First-principles data

[hybrid DFT (HSE06)] NiIr₂ [Cmcm, No. 63]: calculated electronic band gap = 0.0 eV
[r2SCAN+rVV10] Rb₃K₂AgBr₆ [C2/m, No. 12]: energy separation between the two highest valence bands = 0.00 eV
[DFT (r2SCAN)] WFe₂Pt₉ [P4/mmm, No. 123]: principal EFG component V_zz at the W site = 2.92 ×10²¹ V/m², principal EFG component V_zz at the Fe site = 3.52 ×10²¹ V/m², EFG asymmetry (Fe) = 0.06
[r2SCAN with HSE06 band edges] DyPS₄ [I4₁/acd, No. 142], vacant Dy site, Wyckoff position 8a (0, 0.25, 0.38) (remark: further charges may be stable): 0–0 transition energy for electron capture starting from charge state +1 = 1.64 eV, lattice reorganization energy λ (e⁻ capture, initial q = +1) = 0.99 eV, ⟨ħω⟩ (e⁻ capture, initial q = +1) = 20 meV, lower limit on the Huang–Rhys factor for electron capture by a center of charge +1 = 49.3, classical barrier for nonradiative electron capture in the +1 charge state = 0.11 eV, peak photon energy emitted if electron capture by the +1 charge state is radiative = 0.66 eV